| Compound | Theory | Electron mean free path (EMFP) at 300 K [nm] |
|---|---|---|
| antiperovskite SnY3C | DFT (PBEsol) | 8.283 |